Task: estimate the r2SCAN+rVV10 result for C8H7O9Tb [P-1, #2].
Answer: hole mass (at 3° from the normal to the bc plane) 1.3 m_e, hole mass (at 7° from b) 6.9 m_e and hole mass (at 7° from the normal to the ab plane) 37 m_e

Q: What does r2SCAN+U give for Mg2Co3O8 [P-1, #2] (at 600 K)?
A: The lattice thermal conductivity is 8.5 W/(m K), the isotopically pure lattice thermal conductivity is 8.5 W/(m K), the lattice thermal conductivity in 100 nm grains is 6.5 W/(m K), the lattice thermal diffusivity is 2.2 mm²/s, the isochoric heat capacity is 3.87 MJ/(m³ K) and the heat capacity weighted anharmonic linewidth percent of frequency is 2.2.

Q: What does MACE-MPA-0 (machine-learned potential) give for a neutral N vacancy (VN) (next to 3 Hf and 3 Y) in Y2HfN3 [P-3m1, #164] (24-atom cell, from the pure elements)?
A: The formation energy is 4.32 eV.

Task: estimate the r2SCAN+rVV10 with HSE06 band edges result for Li substituting for Cd (LiCd) in CdAlSbTe [R3m, #160] (in the growth that favours it most).
Answer: formation energy with Fermi level at valence band top (charge 0) 1.11 eV and formation energy with Fermi level at valence band top (charge -1) 1.16 eV

Task: estimate the r2SCAN + spin-orbit coupling result for C12H12Br2CdN2 [C2/c, #15].
Answer: r2SCAN gap with the coupling 2.87 eV

Q: What does r2SCAN+rVV10 give for CsCuTcBr6 [P312, #149]?
A: The quadrupole coupling size (Cu) is 4.80 MHz, the highest NQR line (Cu) is 2.40 MHz, the field gradient Vzz (Tc) is 0.183 ×10²¹ V/m², the field gradient's asymmetry (Tc) is 0.84, the quadrupole coupling size (Tc) is 0.570 MHz and the highest NQR line (Tc) is 0.089 MHz.

Task: estimate the HSE06 result for Ni2Se3 [R-3] (-1% biaxial strain in the (0001) plane).
Answer: density of states within about 0.2 eV of the Fermi level 0.333 states/eV per atom

Task: estimate the r2SCAN+rVV10 result for Cs8O3Cl2 [C2/m].
Answer: field gradient Vzz (Cl) 0.39 ×10²¹ V/m², field gradient's asymmetry (Cl) 0.32, quadrupole coupling size (Cl) 0.779 MHz and highest NQR line (Cl) 0.396 MHz

Q: What does r²SCAN give for a (10-11)-oriented GaTi3N2 surface [P63/mmc, #194] (top layer Ga (out of GaN), then Ti, Ti, N (out of GaN), Ti, N, GaN and Ti)?
A: The work function is 3.67 eV.

Task: estimate the r²SCAN result for Zr3Ti6CN2 [C2/m].
Answer: shortest distance from C to its first shell of neighbours 2.077 Å and longest distance from C to its first shell of neighbours 2.351 Å

Task: estimate the rev-vdW-DF2 result for B2 FeSi (+2% biaxial strain in the (111) plane).
Answer: volume 10.7 Å³ per atom

Q: What does r2SCAN with HSE06's shift give for 43HfO2·18.1Ta2O5·16.1Bi2O3·22.8ZrO2 glass (remark: a learned potential made the glass)?
A: The calculated Tauc gap is 4.310 eV and the refractive index at 633 nm is 2.179.